Cs2TaNiS4 (space group Fddd) by r2SCAN+rVV10 -> sizes of spin moments (with spin-orbit coupling, Ni) 0.79 μB
Cs4NpBr7 (space group C2/m) by r2SCAN+rVV10 -> sizes of spin moments (with spin-orbit coupling, Np) 3.61 μB, net spin moment (with spin-orbit coupling) 3.88 μB per formula unit
CaEu<sub>2</sub>UN<sub>4</sub> (space group No. 139) by r²SCAN -> sizes of spin moments (with spin-orbit coupling, Eu) 6.37 μB, sizes of spin moments (with spin-orbit coupling, U) 0.66 μB, net spin moment (with spin-orbit coupling) 13.90 μB per formula unit
Mn<sub>2</sub>NiAuN (space group No. 123) by r²SCAN -> sizes of spin moments (with spin-orbit coupling, Mn) 3.34 μB
Pb<sub>3</sub>CuGe<sub>5</sub>O<sub>14</sub> (space group No. 15) by r²SCAN -> sizes of spin moments (with spin-orbit coupling, Cu) 0.68 μB, net spin moment (with spin-orbit coupling) 1.00 μB per formula unit
Ba<sub>3</sub>PuSe<sub>7</sub> (space group No. 44) by r2SCAN+rVV10 -> sizes of spin moments (with spin-orbit coupling, Pu) 4.02 μB, net spin moment (with spin-orbit coupling) 3.86 μB per formula unit
KPuV2O8 (space group C2/m) by r2SCAN+U -> sizes of spin moments (with spin-orbit coupling, Pu) 2.57 μB, net spin moment (with spin-orbit coupling) 2.85 μB per formula unit
Bi2 Na2 S6 U1 (space group C2/m) by r2SCAN+rVV10 -> sizes of spin moments (with spin-orbit coupling, U) 1.77 μB